Calculated properties

| Crystal | Symmetry | Theory | Result |
|---|---|---|---|
| AlSr₂NaP₃ | C2/m | DFT (r2SCAN) | volume of the conventional unit cell 1345 Å³; number of atoms in the cell 56 |
| Al₄Cu₂NiAg | Pmmm | PET-OMat-S (machine-learned potential) | unit cell volume 110.1 Å³; number of formula units Z 1 |
| alpha-GeSe | Pnma | optB86b-vdW | volume of the conventional unit cell (8 atoms) 186.0 Å³ |
| Sb₂SeTe₂ | C2/m | DFT-PBEsol | unit cell volume (Z = 4) 595.6 Å³; volume per atom 29.78 Å³ |
| WMoSi₄ | Cmmm | MACE-MPA-0 (machine-learned potential) | unit cell volume 162.4 Å³; number of formula units Z 2 |
| Ir₂RhS₄ | C2/m | DFT (r2SCAN) | unit cell volume (42 atoms) 675.4 Å³ |
| Ga₄Au₂YCa | Amm2 | PET-MAD-S 1.6 (machine-learned potential) | cell volume (16 atoms) 308.3 Å³; volume per atom 19.27 Å³ |
| Ba₅CAs₂ | Pnma | DFT (r2SCAN) | unit cell volume (32 atoms) 1067 Å³ |
| ordered Hf₀.₂₅Ti₁.₇₅N | Imm2 | PET-OMAD-S (machine-learned potential) | unit cell volume (24 atoms) 298.3 Å³ |
| NiPtZr₄ | P4/mmm | MACE-MPA-0 (machine-learned potential) | volume of the conventional unit cell (Z = 1) 116.6 Å³ |
| Ga₅SbAs₆ | Pmm2 | DFT-PBEsol | cell volume V 291.5 Å³; number of atoms in the cell 12 |
| PdLa₂O₂S₂ | Immm | hybrid DFT (HSE06) | cell volume V (14 atoms) 270.6 Å³; volume per atom 19.33 Å³ |
| Cu₂CaRb₂Cl₆ | C2/m | r²SCAN+rVV10 | cell volume (Z = 2) 594.0 Å³; volume per atom 27.00 Å³ |
| W₂ScCuO₈ | C2/c | DFT-PBEsol | conventional cell volume 541.3 Å³; number of atoms in the cell 48 |
| AlGa₃In₂Sb₆ | P3m1 | DFT (r2SCAN) | volume of the conventional unit cell (Z = 1) 373.0 Å³ |
| RuAu3 | Cmmm | DFT-PBEsol | volume of the conventional unit cell 128.7 Å³; number of atoms in the cell 8 |
| KBaAs | F-43m | SCAN | conventional cell volume (12 atoms) 475.0 Å³; volume per atom 39.58 Å³ |
| YRuB | P-6m2 | DFT (r2SCAN) | cell volume V (3 atoms) 48.66 Å³ |
| Al₃InP₃As | P3m1 | MACE-MPA-0 (machine-learned potential) | cell volume V (8 atoms) 182.2 Å³ |
| TiTa2W4 | C2/m | DFT-PBEsol | cell volume V (Z = 2) 226.7 Å³ |
| InSrF₅ | C2/c | DFT (r2SCAN) | cell volume V (28 atoms) 498.4 Å³; volume per atom 17.80 Å³ |
| IrRh₄ | R-3m | DFT-PBEsol | conventional cell volume (hexagonal axes, 15 atoms) 204.2 Å³; volume per atom 13.62 Å³ |
| Ba2CuTaO6 | Fm-3m | r²SCAN+U | volume of the unit cell (Z = 4) 525.2 Å³ |
| ScGaF6 | R-3 | DFT-PBE | unit cell volume (hexagonal axes) 351.5 Å³; number of formula units Z 3 |
| AlB7Sb8 | P-6m2 | PBE+D3(BJ) | volume of the conventional unit cell 362.7 Å³; number of atoms in the cell 16 |
| SnCaS₂ | P4/mmm | PBEsol+D3(BJ) | unit cell volume 90.22 Å³; number of atoms in the cell 4 |
| C₃₄H₂₈N₄ | C2/m | DFT (LDA) | cell volume (Z = 2) 1133 Å³ |
| Ti3Pt3Pb2Si | P3m1 | DFT-PBEsol | unit cell volume (Z = 1) 172.2 Å³ |
| ordered Ti₀.₂₅Zr₀.₇₅Pt | Pmmm | DFT-PBEsol | volume of the conventional unit cell 140.7 Å³; number of atoms in the cell 8; volume per atom 17.59 Å³ |
| OsMoTa₂ | Fm-3m | DFT (r2SCAN) | cell volume V 260.2 Å³; number of formula units Z 4 |
| InCuO₂ | P3m1 | MACE-MPA-0 (machine-learned potential) | unit cell volume (4 atoms) 58.01 Å³ |
| Mn2FeRuO6 | R3 | r²SCAN+U | volume of the unit cell (hexagonal axes) 321.9 Å³; number of atoms in the cell 30 |